1. cubic TbSb (terbium monoantimonide) (space group Fm-3m, #225): r2SCAN+rVV10 ε2 at 0.5 eV excluding the intraband (Drude) term 2.9, ε2 at 0.75 eV excluding the intraband (Drude) term 2.9, ε2 at 1 eV excluding the intraband (Drude) term 14, ε2 at 1.25 eV excluding the intraband (Drude) term 15, ε2 at 1.5 eV excluding the intraband (Drude) term 13, ε2 at 2 eV excluding the intraband (Drude) term 11
2. rhombohedral K3Tl3CdI8 (space group R-3m, #166): r2SCAN+rVV10 Cd-site Vzz -0.155 ×10²¹ V/m², Cd-site field-gradient asymmetry parameter 0.00
3. orthorhombic Sr2YZn4Si4 (space group Immm, #71): r2SCAN cell volume per atom 20.2 Å³/atom
4. trigonal W2MoSe6 (space group P3m1, #156): r2SCAN+rVV10 energy above hull (E_hull) 11 meV per atom, cohesive energy (E_coh) 4.99 eV per atom, crystallographic density Dx 8.13 g cm⁻³, ΔEf with SOC -0.635 eV per atom